Compound	Symmetry	Method	Result
BaAg9In2	R-3m	r²SCAN	orbital-resolved DOS at EF for Ba 5d (eV⁻¹ per Ba atom) 0.73; orbital-resolved DOS at EF for Ag 4d (eV⁻¹ per Ag atom) 0.044; orbital-resolved DOS at EF for In 5s (eV⁻¹ per In atom) 0.093; orbital-resolved DOS at EF for In 5p (eV⁻¹ per In atom) 0.73
Ga34Cu10Ta7	Cmmm, #65	r²SCAN	orbital-resolved DOS at EF for Ta 5d (eV⁻¹ per Ta atom) 0.45; orbital-resolved DOS at EF for Cu 3d (eV⁻¹ per Cu atom) 0.067; orbital-resolved DOS at EF for Ga 4s (eV⁻¹ per Ga atom) 0.026; orbital-resolved DOS at EF for Ga 4p (eV⁻¹ per Ga atom) 0.18
Zn5Ni6Si	Immm, #71	r²SCAN	orbital-resolved DOS at EF for Ni 3d (eV⁻¹ per Ni atom) 0.44; orbital-resolved DOS at EF for Zn 3d (eV⁻¹ per Zn atom) 0.009; orbital-resolved DOS at EF for Si 3p (eV⁻¹ per Si atom) 0.38
Ca2NiGe3	Fmmm	r²SCAN	orbital-resolved DOS at EF for Ca 3d (eV⁻¹ per Ca atom) 0.27; orbital-resolved DOS at EF for Ni 3d (eV⁻¹ per Ni atom) 0.58; orbital-resolved DOS at EF for Ge 4s (eV⁻¹ per Ge atom) 0.009; orbital-resolved DOS at EF for Ge 4p (eV⁻¹ per Ge atom) 0.35
Ge64O	P-43m	r²SCAN	orbital-resolved DOS at EF for Ge 4s (eV⁻¹ per Ge atom) 0.012; orbital-resolved DOS at EF for Ge 4p (eV⁻¹ per Ge atom) 0.17; orbital-resolved DOS at EF for O 2p (eV⁻¹ per O atom) 0.76
Ga4Cr2Sc	I4/mmm, #139	r²SCAN	orbital-resolved DOS at EF for Sc 3d (eV⁻¹ per Sc atom) 0.69; orbital-resolved DOS at EF for Cr 3d (eV⁻¹ per Cr atom) 0.37; orbital-resolved DOS at EF for Ga 4s (eV⁻¹ per Ga atom) 0.043; orbital-resolved DOS at EF for Ga 4p (eV⁻¹ per Ga atom) 0.14
Sc2Rh12Si7	P-3	r²SCAN	orbital-resolved DOS at EF for Sc 3d (eV⁻¹ per Sc atom) 0.34; orbital-resolved DOS at EF for Rh 4d (eV⁻¹ per Rh atom) 0.29; orbital-resolved DOS at EF for Si 3p (eV⁻¹ per Si atom) 0.18
ReLa7Br12	R-3, #148	r2SCAN+rVV10	orbital-resolved DOS at EF for La 5d (eV⁻¹ per La atom) 0.40; orbital-resolved DOS at EF for La 4f (eV⁻¹ per La atom) 0.048; orbital-resolved DOS at EF for Re 5d (eV⁻¹ per Re atom) 0.020; orbital-resolved DOS at EF for Br 4p (eV⁻¹ per Br atom) 0.015
Fe3MnW2	R-3m, #166	r²SCAN	orbital-resolved DOS at EF for W 5d (eV⁻¹ per W atom) 0.79; orbital-resolved DOS at EF for Mn 3d (eV⁻¹ per Mn atom) 0.59; orbital-resolved DOS at EF for Fe 3d (eV⁻¹ per Fe atom) 0.65
PdRu4Hf5	P4/mmm, #123	r²SCAN	orbital-resolved DOS at EF for Hf 5d (eV⁻¹ per Hf atom) 0.47; orbital-resolved DOS at EF for Ru 4d (eV⁻¹ per Ru atom) 0.27; orbital-resolved DOS at EF for Pd 4d (eV⁻¹ per Pd atom) 0.40
Pt2Mg3La	Immm, #71	r²SCAN	orbital-resolved DOS at EF for La 5d (eV⁻¹ per La atom) 0.87; orbital-resolved DOS at EF for La 4f (eV⁻¹ per La atom) 0.080; orbital-resolved DOS at EF for Pt 5d (eV⁻¹ per Pt atom) 0.12
Sn7In2Ba3	R-3m, #166	r²SCAN	orbital-resolved DOS at EF for Ba 5d (eV⁻¹ per Ba atom) 0.36; orbital-resolved DOS at EF for In 5s (eV⁻¹ per In atom) 0.16; orbital-resolved DOS at EF for In 5p (eV⁻¹ per In atom) 0.21; orbital-resolved DOS at EF for Sn 5s (eV⁻¹ per Sn atom) 0.078; orbital-resolved DOS at EF for Sn 5p (eV⁻¹ per Sn atom) 0.33